Calculated properties

1. Ag1 Ir1 Mg5 (space group P4/mmm, tetragonal), 193Ir Mössbauer spectroscopy: r2SCAN Ir Mössbauer isomer shift with respect to iridium metal 1.07 mm/s
2. Co1 Ir1 Sr2 (space group R3m, rhombohedral), 193Ir Mössbauer spectroscopy: r2SCAN+rVV10 Ir Mössbauer isomer shift with respect to iridium metal 2.39 mm/s
3. Ti2Ni2Ir2GaAl (space group P-4m2), 193Ir Mössbauer spectrum: r2SCAN Ir Mössbauer isomer shift with respect to iridium metal 0.85 mm/s
4. Sc5Ir4Si10 (space group P4/mbm), 193Ir Mössbauer spectrum: r2SCAN Ir Mössbauer isomer shift with respect to iridium metal 0.75 mm/s